{"formula": "La2OSeF2", "sg": "R-3m, no. 166", "xc": "r2SCAN meta-GGA", "ω_max [cm^-1]": 536, "highest Γ-point LO phonon wavenumber [cm^-1]": 536, "average phonon frequency [cm^-1]": 211, "Debye temperature from the mean phonon frequency [K]": 405, "max. phononic bandgap width [cm^-1]": 9, "vibrational zero-point energy [meV per atom]": 39.2}
{"formula": "CaMn(SeO4)2", "sg": "I-4m2", "xc": "r²SCAN+U", "remark": "without LO-TO splitting", "ω_max(Γ) [cm^-1]": 912}
{"formula": "PbMgO3", "sg": "R3c", "xc": "r2SCAN meta-GGA", "phonon free energy at 50 K [meV per atom]": 63, "phonon free energy at 100 K [meV per atom]": 61, "phonon free energy at 200 K [meV per atom]": 53, "phonon free energy at 298 K [meV per atom]": 36, "phonon free energy at 600 K [meV per atom]": -50, "phonon free energy at 1000 K [meV per atom]": -221}
{"formula": "SrMg14FeO16", "sg": "Pmmm, no. 47", "xc": "r²SCAN+U", "remark": "without LO-TO splitting", "ω_max(Γ) [cm^-1]": 705}
{"formula": "sodium rhodizonate (NaC3O3)", "xc": "r2SCAN meta-GGA", "bandgap pressure coefficient αP [meV/GPa]": -92.3, "computed slope of Eg versus the natural logarithm of volume [eV]": 2.55, "computed volume deformation potential of the minimum direct band gap [eV]": 1.65, "B [GPa]": 27.6}
{"formula": "SrFe3O(PO4)3", "sg": "P21/m", "case": "at 300 K", "xc": "r²SCAN+U", "cubic anharmonic force as a percentage of the harmonic force at classical thermal displacements": 14, "four-phonon scattering as a percentage of all scattering of heat-carrying phonons": 17, "off-diagonal contribution to lattice thermal conductivity in percent": 20}
{"formula": "ZnNi9O10", "sg": "P-1, no. 2", "case": "at T = 300 K", "xc": "r²SCAN+U", "single-grain lattice thermal conductivity κl (a axis, 100 nm grain) [W/m-K]": 12, "lattice thermal conductivity along the b axis within a single 100 nm grain [W/m-K]": 11, "intragranular κ_lat along the c axis (grain size 100 nm) [W/m-K]": 11}
{"formula": "RbV2O4(IO3)3", "sg": "Ima2, no. 46", "xc": "HSE06 hybrid DFT", "computed E_gap [eV]": 2.7}